Calculated properties

Zr<sub>2</sub>PdAu<sub>3</sub>Al<sub>2</sub> (P3m1)
functional: r2SCAN+rVV10
density of states within about 0.2 eV of the Fermi level: 0.488 states/eV per atom

HfTiNi<sub>2</sub>Si<sub>2</sub> (Amm2)
functional: r2SCAN
remark: doubtful: two programs disagree under PBEsol
lattice constant a: 3.626 Å
lattice constant b: 3.508 Å